Calculations on tetragonal YAg2Sn2 (I4/mmm) with r2SCAN yield a DOS at E_F with SOC of 0.23 per eV per atom.
Calculations on hexagonal LaCuSi (P6_3/mmc) with HSE06 with spin–orbit coupling yield a σ_a/τ (undoped, 300 K) of 190 ×10¹⁸ per Ω m s, a σ_a/τ (undoped, 600 K) of 180 ×10¹⁸ per Ω m s, a σ_a/τ (undoped, 900 K) of 180 ×10¹⁸ per Ω m s, a σ_c/τ (undoped, 300 K) of 46 ×10¹⁸ per Ω m s, a σ_c/τ (undoped, 600 K) of 44 ×10¹⁸ per Ω m s and a σ_c/τ (undoped, 900 K) of 43 ×10¹⁸ per Ω m s.
Calculations on trigonal Na3Bi2Cl9 (P321) with r²SCAN+rVV10 yield a formation energy per atom of -1.55 eV atom⁻¹.
With r2SCAN, we obtain for NiPt2 (Cmcm) a principal EFG component V_zz at the Ni site of 5.03 ×10²¹ V/m², a η_Q(Ni) of 0.59, an absolute value of the nuclear quadrupole coupling constant of nickel of 19.7 MHz and a frequency of the uppermost Ni NQR line of 10.4 MHz.
Calculations on Mn3(PO4)2 (P21/c) with r²SCAN+U yield an energy above the ground-state hull of 0.0 meV per atom and a theoretical density of 3.67 g cm⁻³. Measurements on Mn3(PO4)2 (phase not stated) find a density of 3.798 g/cm³ (X-ray cell).
Calculations on triclinic Li4CuP6O18 (P1) with r²SCAN+U yield a P–O nearest-neighbor distance of 1.46 Å, a Li–O nearest-neighbor distance of 1.80 Å and a Cu–O nearest-neighbor distance of 1.90 Å.
Calculations on hexagonal YGaO3 (P63cm) with r2SCAN yield a refractive index n_⊥ for polarisation normal to c of 1.974 and a n_c of 1.979.
Calculations on interstitial N (N_i) in rhombohedral MgCN2 (R-3m) with DD-RSH-CAM yield a trap level E_t − E_v (+1/0) of 0.84 eV, a donor ionization energy (+1/0) of 5.89 eV, an acceptor ionization energy (0/−1) of 3.51 eV, a trap depth E_c − E_t (0/−1) of 3.22 eV, a trap level E_t − E_v (−1/−3) of 4.77 eV and a trap depth E_c − E_t (−1/−3) of 1.96 eV.
Calculations on rhombohedral La3Zn2Al7 (R-3m) with r2SCAN yield a DOS(E_F) of 0.27 per eV per atom.
Calculations on trigonal PdIn2SnBi (P3m1) with PBEsol (remark: without LO-TO splitting) yield a highest Γ-point phonon frequency of 164 1/cm.
With PBEsol, we obtain for rhombohedral NaCu4P3 (R-3m) a formation energy per atom of -0.13 eV atom⁻¹.
Calculations on melt-quenched amorphous Te-Se-Ge (30 at.% Se and 10 at.% Ge, balance Te) with r²SCAN+rVV10 (remark: a learned potential made the glass; this method failed its lab check; its conductivities tend to be low) yield a thermal conductivity (Allen-Feldman, 300 K) of 0.131 W m⁻¹ K⁻¹ and a thermal diffusivity α at room temperature of 0.113 mm²/s.
Calculations on monoclinic Ge3S5Se (Cm) with r²SCAN+rVV10 yield a formation energy per atom of -0.32 eV atom⁻¹.
Calculations on wurtzite MnO (P6_3mc) with HISS (remark: not the ground state) yield a lowest optical-branch frequency at the BZ center (negative for an imaginary mode) of 109.7 1/cm.
With r²SCAN with spin–orbit coupling, we obtain for hole-type charge carriers in orthorhombic AgZrF5 (Immm) a Seebeck coefficient at room temperature and a carrier concentration of 1e+18 cm⁻³ of 758 μV K⁻¹, a Seebeck coefficient at room temperature and a carrier concentration of 1e+19 cm⁻³ of 560 μV K⁻¹, a Seebeck coefficient at room temperature and a carrier concentration of 1e+20 cm⁻³ of 363 μV K⁻¹ and a Seebeck coefficient at room temperature and a carrier concentration of 1e+21 cm⁻³ of 172 μV K⁻¹.
With r2SCAN, we obtain for monoclinic Ag5As (Cm) a resistivity–mean free path product along the worst axis of 21.7 ×10⁻¹⁶ Ω m².
With r2SCAN, we obtain for monoclinic Nb3WB4 (Pm) an imaginary part of the dielectric constant due to interband transitions at 0.5 eV of 44, an imaginary part of the dielectric constant due to interband transitions at 0.75 eV of 44, an imaginary part of the dielectric constant due to interband transitions at 1 eV of 32, an imaginary part of the dielectric constant due to interband transitions at 1.25 eV of 27, an imaginary part of the dielectric constant due to interband transitions at 1.5 eV of 23 and an imaginary part of the dielectric constant due to interband transitions at 2 eV of 20.
Calculations on Rb2NaNiCl6 (P-3m1) with r²SCAN+U+rVV10 yield a μ_0M of 0.045 T and a spin polarization at the Fermi level of 100 %.
With r2SCAN, we obtain for orthorhombic K2TlNbO4 (Fmm2) a mean net atomic charge of K from Bader analysis of 0.85 e, a mean net atomic charge of Tl from Bader analysis of 0.71 e, a mean net atomic charge of Nb from Bader analysis of 2.62 e and a mean net atomic charge of O from Bader analysis of -1.26 e.
With r²SCAN+rVV10 with HSE06 band edges, we obtain for the Ge vacancy (VGe) in orthorhombic Hg2GeO4 (Fddd) (remark: further charges may be stable) a trap level E_t − E_v (+3/+1) of 0.82 eV, a trap depth E_c − E_t (+3/+1) of 1.47 eV, a trap level E_t − E_v (+1/0) of 1.33 eV, a donor ionization energy (+1/0) of 0.96 eV, an acceptor ionization energy (0/−1) of 1.96 eV and a trap depth E_c − E_t (0/−1) of 0.33 eV.
With r2SCAN, we obtain for Y5Co2Bi (I4/mcm) a DOS at E_F with SOC of 0.53 per eV per atom.
With r2SCAN, we obtain for orthorhombic ZrBeCd (Cmcm) an average interband dielectric loss factor ε″ over the 800–2500 nm band of 26.
With r2SCAN, we obtain for tetragonal BaZnAlGe2 (I-4m2) an imaginary part of the dielectric constant due to interband transitions at 3 eV of 24 and an imaginary part of the dielectric constant due to interband transitions at 5 eV of 8.3.
Calculations on monoclinic LiVP2Se6 (C2) with HSE06 yield a calculated E_g (direct) of 1.56 eV.
Calculations on a (001)-oriented surface of tetragonal Zr4Au2C3 (P4/mmm) with r2SCAN yield a DFT-r2SCAN adsorption energy of atomic fluorine of -0.89 eV.
With r2SCAN, we obtain for monoclinic Sc2Ni2Al (C2/c) a cell volume per atom of 16.0 Å³ per atom.
With r²SCAN+rVV10 with HSE06 band edges, we obtain for the Pb(100) (Fm-3m)/IrF3(10-11) (R-3c) interface (remark: this method failed a lab check: a barrier's change between two metals on one substrate) a Φ_Bn of 2.02 eV and a Φ_Bp of 1.21 eV.
With r2SCAN, we obtain for rhombohedral ScZrP2 (R-3m) a Sc–P nearest-neighbor distance of 2.64 Å and a Zr–P nearest-neighbor distance of 2.65 Å.
With r2SCAN, we obtain for orthorhombic Sc4MgCu3 (Pmmm) a 3d-projected local density of states at the Fermi level per eV per scandium atom of 0.94 and a 3d-projected local density of states at the Fermi level per eV per copper atom of 0.10.
With HSE06, we obtain for GeTeSe (P1) a calculated single-layer band gap of 0.98 eV.
Calculations on a randomly substituted solid solution of Hf0.481Ti0.519Se2 (P-3m1) with r²SCAN+rVV10 yield a cell volume per atom of 23.6 Å³ per atom.
With r²SCAN with HSE06 band edges, we obtain for Mg on In's site in Cu2InGaS4 (I-4) (in the growth that favours it most) an E_f(q = 0, E_F = E_VBM) of 0.88 eV and an E_f(q = -1, E_F = E_VBM) of 0.96 eV.